DFT results

r2SCAN gives W2SiP (P4mm) a cell volume V of 55.55 Å³, a number of atoms in the cell of 4 and a volume per atom of 13.89 Å³.
r²SCAN+rVV10 gives AsO (P21/c) a unit-cell volume (8 atoms) of 130.4 Å³.